First-principles data

| compound | space group | case | method | result |
|---|---|---|---|---|
| C$_2$H$_4$N$_6$O$_4$ | P-1 | - | r2SCAN+rVV10 shifted to the HSE06 gap | direct absorption onset at α = 1 μm⁻¹ 3.88 eV; computed absorption onset relative to the band gap 0.02 eV; direct absorption onset at α = 10 μm⁻¹ 3.90 eV; optical absorption coefficient for vertical transitions at a wavelength of 589 nm 0.00 per μm; ideal solar cell efficiency η (thickness L = 0.5 μm, direct absorption) 0.1 % |
| InPS$_4$ | I-4 | S-site F (F$_\text{S}$) | DD-RSH-CAM | trap level E$_t$ − E$_v$ (+/-) 2.65 eV; trap depth E$_c$ − E$_t$ (+/-) 1.53 eV |
| C$_{34}$H$_{30}$N$_4$S$_2$ | P-1 | - | r2SCAN+rVV10 | CBM effective mass 2.80 mₑ |
| GaN/In$_{0.0625}$Al$_{0.6875}$Ga$_{0.25}$N heterostructure, pseudomorphic on GaN(0001) | - | - | HSE06 with spin–orbit coupling | ΔE$_c$ (In$_{0.0625}$Al$_{0.6875}$Ga$_{0.25}$N relative to GaN) 0.610 eV; computed E$_g$(GaN) 3.22 eV; computed E$_g$(In$_{0.0625}$Al$_{0.6875}$Ga$_{0.25}$N) 4.21 eV |
| K$_2$Tl$_3$InBr$_6$ | C2/m | - | r2SCAN+rVV10 | In quadrupolar coupling magnitude 7.39 MHz; highest ν$_{NQR}$(In) 1.21 MHz |
| Sr6Pd5O15 | C2 | O vacancy, site 4c at 0.14 0.85 0.85 | r2SCAN with HSE06 band edges | number of unpaired electrons in the +2 charge state 0.00; number of unpaired electrons in the +1 charge state 1; number of unpaired electrons in the 0 charge state 0.00; number of unpaired electrons in the -1 charge state 1; number of unpaired electrons in the -2 charge state 0.00 |
| Fe$_3$Pt$_8$ | C2/m | - | EAM (force field) | polycrystalline shear modulus in the Voigt-Reuss-Hill approximation 72.75 GPa; Young's modulus (Voigt–Reuss–Hill average) 200.4 GPa; Poisson's ratio (Hill) 0.377; longitudinal sound speed in the polycrystalline material 4.416 km s⁻¹; transverse wave speed c$_T$ in a polycrystalline solid 1.961 km s⁻¹; Debye temperature from elastic wave velocities 274.7 K |
| ordered ScTe$_{0.5}$S$_{0.5}$ | P6$_3$/mmc | - | DFT (r2SCAN) | worst-axis ρ$_{0λ}$ 80.2 ×10⁻¹⁶ Ω m² |
| NiAs-type niobium monosulfide | P6$_3$/mmc | uniaxial strain ε = +1% along [1-100] | HISS | computed band gap 0.00 eV |
| RuPt$_2$Al$_4$ | R-3m | - | DFT (r2SCAN) | first-neighbor distance r(Pt–Al) 2.52 Å; first-neighbor distance r(Ru–Al) 2.60 Å |
| ordered Cd$_{0.5}$Zn$_{0.5}$O | P3m1 | - | HLE17 | computed minimum vertical band gap 0.699 eV |
| CaIn5 | Immm | - | DFT (r2SCAN) | formation enthalpy -0.27 eV per atom |